DFT results

[r2SCAN] GaNiLa [Pnma]: energy above the ground-state hull = 41 meV/atom, cohesion energy = 4.38 eV/atom, total density of states (TDOS) at EF = 0.62 per eV per atom, band value of the electronic specific heat coefficient = 4.38 mJ/(mol K²), ρ = 7.56 g cm⁻³
[r2SCAN] CuRh₂V [Fm3̄m]: energy above the ground-state hull = 6 meV/atom, cohesion energy = 5.19 eV/atom, total density of states (TDOS) at EF = 0.25 per eV per atom, band value of the electronic specific heat coefficient = 2.36 mJ/(mol K²), ρ = 10.26 g cm⁻³
[r2SCAN] BiNi₆Y₁₂ [Im3̄]: energy above the ground-state hull = 0.0 meV/atom, cohesion energy = 4.58 eV/atom, total density of states (TDOS) at EF = 0.87 per eV per atom, band value of the electronic specific heat coefficient = 38.8 mJ/(mol K²), ρ = 5.79 g cm⁻³, DFT+SOC formation energy = -0.380 eV/atom
[r2SCAN] In₃Ba [Cmcm]: energy above the ground-state hull = 74 meV/atom, cohesion energy = 2.80 eV/atom, total density of states (TDOS) at EF = 0.38 per eV per atom, band value of the electronic specific heat coefficient = 3.56 mJ/(mol K²), ρ = 6.46 g cm⁻³
[r2SCAN] MnCu3Au2 [Fddd]: energy above the ground-state hull = 45 meV/atom, cohesion energy = 3.73 eV/atom, total density of states (TDOS) at EF = 0.31 per eV per atom, band value of the electronic specific heat coefficient = 4.44 mJ/(mol K²), ρ = 12.51 g cm⁻³, DFT+SOC formation energy = -0.120 eV/atom
[r2SCAN] La2MnRh4Sb3 [P-4m2]: energy above the ground-state hull = 0.0 meV/atom, cohesion energy = 4.95 eV/atom, total density of states (TDOS) at EF = 0.49 per eV per atom, band value of the electronic specific heat coefficient = 11.5 mJ/(mol K²), ρ = 8.76 g cm⁻³
[r2SCAN] V2CrPd [P4/mmm]: energy above the ground-state hull = 76 meV/atom, cohesion energy = 4.31 eV/atom, total density of states (TDOS) at EF = 0.93 per eV per atom, band value of the electronic specific heat coefficient = 8.80 mJ/(mol K²), ρ = 7.88 g cm⁻³
[r2SCAN] FeHf₂Si₂ [P4/mbm]: energy above the ground-state hull = 49 meV/atom, cohesion energy = 6.05 eV/atom, total density of states (TDOS) at EF = 0.33 per eV per atom, band value of the electronic specific heat coefficient = 3.90 mJ/(mol K²), ρ = 9.83 g cm⁻³, DFT+SOC formation energy = -0.706 eV/atom
[r2SCAN] Co₁₅Fe₂Y₂ [R3̄m]: energy above the ground-state hull = 18 meV/atom, cohesion energy = 4.75 eV/atom, total density of states (TDOS) at EF = 0.66 per eV per atom, band value of the electronic specific heat coefficient = 29.4 mJ/(mol K²), ρ = 8.08 g cm⁻³
[r²SCAN+rVV10] PtLa₄TeSe₂ [P2/m]: energy above the ground-state hull = 53 meV/atom, cohesion energy = 5.72 eV/atom, total density of states (TDOS) at EF = 0.63 per eV per atom, band value of the electronic specific heat coefficient = 11.84 mJ/(mol K²), ρ = 7.25 g cm⁻³, DFT+SOC formation energy = -1.846 eV/atom
[r²SCAN+rVV10] Hf₃Po₂ [I4/mmm]: energy above the ground-state hull = 0.0 meV/atom, cohesion energy = 5.45 eV/atom, total density of states (TDOS) at EF = 0.58 per eV per atom, band value of the electronic specific heat coefficient = 6.85 mJ/(mol K²), ρ = 12 g cm⁻³, DFT+SOC formation energy = -0.385 eV/atom
[r2SCAN] FeMnZr₂ [P4/mmm]: energy above the ground-state hull = 114 meV/atom, cohesion energy = 4.84 eV/atom, total density of states (TDOS) at EF = 0.95 per eV per atom, band value of the electronic specific heat coefficient = 8.96 mJ/(mol K²), ρ = 6.86 g cm⁻³
[r2SCAN] AlMg₂La₅ [I4/mmm]: energy above the ground-state hull = 97 meV/atom, cohesion energy = 3.43 eV/atom, total density of states (TDOS) at EF = 1.12 per eV per atom, band value of the electronic specific heat coefficient = 21.12 mJ/(mol K²), ρ = 5.06 g cm⁻³
[r2SCAN] Sr2MgPd4Zn3 [P-4m2]: energy above the ground-state hull = 22 meV/atom, cohesion energy = 3.21 eV/atom, total density of states (TDOS) at EF = 0.34 per eV per atom, band value of the electronic specific heat coefficient = 8.1 mJ/(mol K²), ρ = 6.80 g cm⁻³
[r2SCAN] SnNi₉Ta₂ [P4/mmm]: energy above the ground-state hull = 43 meV/atom, cohesion energy = 5.32 eV/atom, total density of states (TDOS) at EF = 0.44 per eV per atom, band value of the electronic specific heat coefficient = 12.6 mJ/(mol K²), ρ = 11.4 g cm⁻³, DFT+SOC formation energy = -0.237 eV/atom
[r2SCAN] InAu₃Ba₂Ge₄ [P4̄m2]: energy above the ground-state hull = 17 meV/atom, cohesion energy = 3.75 eV/atom, total density of states (TDOS) at EF = 0.33 per eV per atom, band value of the electronic specific heat coefficient = 7.8 mJ/(mol K²), ρ = 9.03 g cm⁻³, DFT+SOC formation energy = -0.540 eV/atom
[r²SCAN+rVV10] Tl2MnSb2S6 [C2/m]: energy above the ground-state hull = 78 meV/atom, cohesion energy = 3.37 eV/atom, total density of states (TDOS) at EF = 0.40 per eV per atom, band value of the electronic specific heat coefficient = 10.4 mJ/(mol K²), ρ = 5.53 g cm⁻³, DFT+SOC formation energy = -0.415 eV/atom
[r2SCAN] Cu₂Ag₃Se₄ [P1̄]: energy above the ground-state hull = 84 meV/atom, cohesion energy = 3.02 eV/atom, total density of states (TDOS) at EF = 0.59 per eV per atom, band value of the electronic specific heat coefficient = 12.51 mJ/(mol K²), ρ = 6.47 g cm⁻³
[r2SCAN] AlTiHf₂ [Pmma]: energy above the ground-state hull = 76 meV/atom, cohesion energy = 5.45 eV/atom, total density of states (TDOS) at EF = 0.55 per eV per atom, band value of the electronic specific heat coefficient = 5.20 mJ/(mol K²), ρ = 9.26 g cm⁻³, DFT+SOC formation energy = -0.201 eV/atom
[r²SCAN+rVV10] Pt₂Te₃Se [C2/m]: energy above the ground-state hull = 16 meV/atom, cohesion energy = 4.16 eV/atom, total density of states (TDOS) at EF = 0.36 per eV per atom, band value of the electronic specific heat coefficient = 5.16 mJ/(mol K²), ρ = 9.86 g cm⁻³, DFT+SOC formation energy = -0.393 eV/atom
[r2SCAN] GaCoLa₂C [P4/mmm]: energy above the ground-state hull = 66 meV/atom, cohesion energy = 4.96 eV/atom, total density of states (TDOS) at EF = 0.45 per eV per atom, band value of the electronic specific heat coefficient = 5.25 mJ/(mol K²), ρ = 6.48 g cm⁻³
[r2SCAN] Sn₆Fe₆Tb [Cmcm]: energy above the ground-state hull = 70 meV/atom, total density of states (TDOS) at EF = 0.36 per eV per atom, band value of the electronic specific heat coefficient = 11.0 mJ/(mol K²), ρ = 8.80 g cm⁻³, total magnetization excluding 4f moments = 0.00 μB per formula unit
[r2SCAN] τ-boride Ni₂₁Hf₂B₆: energy above the ground-state hull = 0.0 meV/atom, cohesion energy = 5.47 eV/atom, total density of states (TDOS) at EF = 0.66 per eV per atom, band value of the electronic specific heat coefficient = 45.0 mJ/(mol K²), ρ = 9.55 g cm⁻³, DFT+SOC formation energy = -0.377 eV/atom
[r2SCAN] CuMgCa₃ [P2₁/m]: energy above the ground-state hull = 63 meV/atom, cohesion energy = 2.40 eV/atom, total density of states (TDOS) at EF = 0.79 per eV per atom, band value of the electronic specific heat coefficient = 9.30 mJ/(mol K²), ρ = 2.21 g cm⁻³